Calculated properties

Q: What does r2SCAN+U give for CsNaUCl6 (space group P-31c)?
A: The electron density of states mass is 18 m_e, the effective density of conduction states at 300 K is 1.9e+21 per cm³, the distance to the next conduction band of its spin is 0.00 eV, the distance to the conduction bottom of the other spin is 0.91 eV, the hole density of states mass is 17 m_e and the effective density of valence states at 300 K is 1.7e+21 per cm³.

Task: estimate the r2SCAN+rVV10 result for In2HfI2Br4 (space group C2/m).
Answer: electron density of states mass 2.6 m_e, effective density of conduction states at 300 K 1e+20 per cm³, distance to the next conduction band 0.00 eV, hole mass 1.1 m_e, hole density of states mass 1.9 m_e and effective density of valence states at 300 K 6.3e+19 per cm³